Computed values

With r2SCAN, we obtain for monoclinic Ta$_{3}$GaGe$_{4}$As (space group C2) a conventional cell volume (18 atoms) of 288.9 Å³.
Calculations on monoclinic Ta$_{2}$MoGe$_{2}$Si$_{4}$ (space group C2) with PBEsol yield a conventional cell volume of 260.3 Å³ and a number of formula units Z of 2.
Calculations on cubic Ba$_{3}$RaF$_{8}$ (space group Pm-3m) with PBEsol yield a conventional cell volume of 236.7 Å³ and a number of atoms in the cell of 12.
Calculations on Y5CuPb3 (space group P63/mcm) with r²SCAN+rVV10 yield a conventional cell volume (18 atoms) of 480.4 Å³.
With r²SCAN+D3(BJ), we obtain for tetragonal Sc$_{4}$Bi$_{2}$SeS (space group I-4m2) a conventional cell volume of 365.4 Å³, a number of formula units Z of 2 and a volume per atom of 22.84 Å³.
With r²SCAN+rVV10, we obtain for TlCNO (space group Ima2) a conventional cell volume of 273.6 Å³ and a number of atoms in the cell of 16.
Calculations on TaWPt6 (space group P-6m2) with SCAN yield a conventional cell volume (8 atoms) of 119.4 Å³ and a volume per atom of 14.92 Å³.
Calculations on SnFBr (space group P4/nmm) with HSE06 yield a conventional cell volume (Z = 2) of 138.1 Å³ and a volume per atom of 23.01 Å³.